DFT results

ScSI [Pmmn] was studied in r²SCAN+D4, where its smallest energy separation to the next band among states near the valence band maximum equals 0.28 eV, its m_h* along the lightest direction equals 0.23 m₀, its largest principal effective mass of holes equals 1.48 m₀, its VB1–VB2 splitting at the VBM equals 0.35 eV and its mean in-plane effective mass of holes m_h* equals 0.38 m₀. Within r²SCAN+D4, TiS2 [R-3m] is found to have a smallest energy separation to the next band among states near the valence band maximum of 0.00 eV, a m_h* along the lightest direction of 0.17 m₀, a largest principal effective mass of holes of 7.10 m₀, a VB1–VB2 splitting at the VBM of 0.00 eV and an average in-plane m_e* of 0.53 m₀. BiBr3 [C2/m] was studied in r²SCAN+D4, where its smallest energy separation to the next band among states near the valence band maximum equals 0.00 eV, its m_h* along the lightest direction equals 1.54 m₀, its largest principal effective mass of holes equals 3.24 m₀, its VB1–VB2 splitting at the VBM equals 0.20 eV and its mean in-plane effective mass of holes m_h* equals 2.83 m₀. GaGe3As [R-3m] was studied in r²SCAN+D4, where its smallest energy separation to the next band among states near the valence band maximum equals 0.00 eV, its m_h* along the lightest direction equals 0.26 m₀, its largest principal effective mass of holes equals 0.44 m₀, its VB1–VB2 splitting at the VBM equals 0.00 eV, its averaged effective mass of the heavier carrier type (electron or hole) equals 0.30 m₀ and its e–h directional contrast equals 6.0.